First-principles data

[r2SCAN+rVV10] Zn(0001) on Al2O3(0001) (corundum structure) (remark: this method failed a lab check: a work of adhesion's change between two substrates): ideal work of separation = 0.74 J/m^2, work of adhesion (capped at twice the metal surface energy) = 0.74 J/m^2, contact angle = 73 °